Calculated properties

We ran r2SCAN+D3(BJ) on Sr2InBiO6 in C2/m and found that its relative permittivity εr (electronic contribution, averaged over directions) is 4.766 and its directionally averaged long-wavelength refractive index is 2.183. When pyroxene-type BiGaO3 (+2.4% [001] uniaxial strain, lateral dimensions fixed) is calculated with PBEsol, the relative permittivity εr (electronic contribution, averaged over directions) is 5.267 and the directionally averaged long-wavelength refractive index is 2.295. When ordered Ba0.5Ca0.5WS4 in I-4 is calculated with r2SCAN+D3(BJ), the relative permittivity εr (electronic contribution, averaged over directions) is 5.826 and the directionally averaged long-wavelength refractive index is 2.414. When CsVOBr2Cl2 in C2 is calculated with r2SCAN+D3(BJ)-ATM (remark: doubtful), the relative permittivity εr (electronic contribution, averaged over directions) is 3.313 and the directionally averaged long-wavelength refractive index is 1.820. When ZnCdSSe in Cm (+1% biaxial strain in the (001) plane) is calculated with PBEsol (remark: doubtful), the relative permittivity εr (electronic contribution, averaged over directions) is 6.835 and the directionally averaged long-wavelength refractive index is 2.614. We ran PBEsol on Cd4BeTe5 in R3m (-1% uniaxial strain along [0001]) (remark: doubtful) and found that its relative permittivity εr (electronic contribution, averaged over directions) is 8.606 and its directionally averaged long-wavelength refractive index is 2.933. When BeZn3SeTe3 in Amm2 is calculated with r2SCAN, the relative permittivity εr (electronic contribution, averaged over directions) is 7.269 and the directionally averaged long-wavelength refractive index is 2.696. When Na2ScSbSe3S in Pm is calculated with PBEsol, the relative permittivity εr (electronic contribution, averaged over directions) is 9.185 and the directionally averaged long-wavelength refractive index is 3.031. When LiCaScF6 in P-6 is calculated with AK13, the relative permittivity εr (electronic contribution, averaged over directions) is 2.409, the directionally averaged long-wavelength refractive index is 1.552 and the birefringence n∥ − n⊥ relative to the optic axis is 0.048. When CsRbCaBrI3 in Imm2 is calculated with r2SCAN, the relative permittivity εr (electronic contribution, averaged over directions) is 2.882 and the directionally averaged long-wavelength refractive index is 1.698. We ran PBEsol on Li2RbPS4 in I-42m and found that its relative permittivity εr (electronic contribution, averaged over directions) is 4.217, its directionally averaged long-wavelength refractive index is 2.054 and its birefringence n∥ − n⊥ relative to the optic axis is 0.013. We ran PBEsol+D3(BJ) on Ag2CuGaF6 in C2/m (remark: doubtful) and found that its relative permittivity εr (electronic contribution, averaged over directions) is 4.072 and its directionally averaged long-wavelength refractive index is 2.018. When Zn2SnGe2O8 in C2/m is calculated with r2SCAN, the relative permittivity εr (electronic contribution, averaged over directions) is 3.845 and the directionally averaged long-wavelength refractive index is 1.961. We ran r2SCAN on Ba2AuO2I in R-3m and found that its relative permittivity εr (electronic contribution, averaged over directions) is 3.813, its directionally averaged long-wavelength refractive index is 1.953 and its birefringence n∥ − n⊥ relative to the optic axis is 0.045. We ran r2SCAN on Cd6TiO8 in Fm-3m (remark: doubtful) and found that its relative permittivity εr (electronic contribution, averaged over directions) is 5.164 and its directionally averaged long-wavelength refractive index is 2.272. We ran AK13 on Th2N2Se in P-3m1 (+2% [1-100] uniaxial strain, lateral dimensions fixed) and found that its relative permittivity εr (electronic contribution, averaged over directions) is 7.072 and its directionally averaged long-wavelength refractive index is 2.659. We ran PBEsol on tungsten dinitride (WN2) in P-6m2 (+2.4% equibiaxial strain in (10-10), other strain components zero) (remark: doubtful) and found that its relative permittivity εr (electronic contribution, averaged over directions) is 14.50 and its directionally averaged long-wavelength refractive index is 3.808.